Calculated properties

InAlTe3 (Cc) by a calculation of masses (PBEsol's bands fitted to HSE06's, with spin-orbit coupling) => assured HSE06 electron DOS effective mass 0.51 m_e